First-principles data

Within r²SCAN, CaSn2O2(PO4)2 (space group Fddd) is found to have an E_hull of 64 meV per atom, a cohesive energy per atom of 5.27 eV atom⁻¹, a ρ_calc of 4.56 g/cm3 and a DFT+SOC formation energy of -2.349 eV atom⁻¹.
Within r²SCAN+rVV10, monoclinic Se4 Sn1 Tl4 (space group P21/c) is found to have an E_hull of 0.0 meV per atom, a cohesive energy per atom of 3.12 eV atom⁻¹, a ρ_calc of 7.54 g/cm3 and a DFT+SOC formation energy of -0.428 eV atom⁻¹. Experimentally, it has a density of 7.56 g/cm³ (monoclinic, calculated from X-ray cell, X-ray density).
Within r²SCAN, rhombohedral Eu1 F18 K2 Nb6 (space group R-3) is found to have an E_hull of 3 meV per atom, a cohesive energy per atom of 5.29 eV atom⁻¹ and a ρ_calc of 4.63 g/cm3.
Within r²SCAN, SrRhIrP2 (space group P3221) is found to have an E_hull of 0.0 meV per atom, a cohesive energy per atom of 5.31 eV atom⁻¹, a ρ_calc of 7.99 g/cm3 and a DFT+SOC formation energy of -1.075 eV atom⁻¹.
La2ZnVO6 (space group P21/c) was studied in r²SCAN+U, where its E_hull equals 1 meV per atom and its ρ_calc equals 6.69 g/cm3.
Within r²SCAN+rVV10, MgC2S2O6F6 (space group R-3) is found to have an E_hull of 144 meV per atom, a cohesive energy per atom of 4.50 eV atom⁻¹ and a ρ_calc of 2.50 g/cm3.
Within r²SCAN+rVV10, C8H18S2Te (space group C2/c) is found to have an E_hull of 34 meV per atom, a cohesive energy per atom of 4.04 eV atom⁻¹, a ρ_calc of 1.75 g/cm3 and a DFT+SOC formation energy of -0.165 eV atom⁻¹.
Within r²SCAN, cubic H6 In1 Li1 Rb2 (space group Fm-3m) is found to have an E_hull of 35 meV per atom, a cohesive energy per atom of 2.15 eV atom⁻¹ and a ρ_calc of 3.43 g/cm3.
trigonal F6 Na1 Pb1 Sc1 (space group P-31c) was studied in r²SCAN, where its E_hull equals 24 meV per atom, its cohesive energy per atom equals 4.87 eV atom⁻¹, its ρ_calc equals 4.56 g/cm3 and its DFT+SOC formation energy equals -3.362 eV atom⁻¹.
Within r²SCAN, monoclinic O24 Pb8 Ti3 Zr5 (space group Pm) is found to have an E_hull of 35 meV per atom, a cohesive energy per atom of 5.96 eV atom⁻¹, a ρ_calc of 7.85 g/cm3 and a DFT+SOC formation energy of -2.571 eV atom⁻¹.
orthorhombic Br1 K1 O3 U1 (space group Cmcm) was studied in r²SCAN, where its E_hull equals 0.0 meV per atom, its cohesive energy per atom equals 5.53 eV atom⁻¹, its ρ_calc equals 5.20 g/cm3 and its DFT+SOC formation energy equals -2.861 eV atom⁻¹.
Within r²SCAN+rVV10, triclinic C10H9AuBrNS (space group P-1) is found to have an E_hull of 246 meV per atom, a cohesive energy per atom of 4.83 eV atom⁻¹, a ρ_calc of 2.81 g/cm3 and a DFT+SOC formation energy of 0.013 eV atom⁻¹.